MnHfCl6 [R-3] by r2SCAN+U+rVV10 => calculated smallest direct band-gap energy Eg,dir 3.66 eV, calculated band-gap energy (incl. SOC) 3.62 eV
C15H11IO2S [P-1] by HSE06 => calculated smallest direct band-gap energy Eg,dir 3.49 eV, calculated band-gap energy (incl. SOC) 3.44 eV, calculated minimum vertical band gap in the presence of SOC 3.47 eV
Tl3Tb2HoSe6 [C2/m] by HSE06 (remark: 4f levels left out) => calculated smallest direct band-gap energy Eg,dir 2.22 eV, calculated band-gap energy (incl. SOC) 1.64 eV, calculated minimum vertical band gap in the presence of SOC 1.98 eV
NaPtIrO4 [Imma] by HSE06 => calculated smallest direct band-gap energy Eg,dir 1.94 eV, calculated band-gap energy (incl. SOC) 1.78 eV, calculated minimum vertical band gap in the presence of SOC 1.78 eV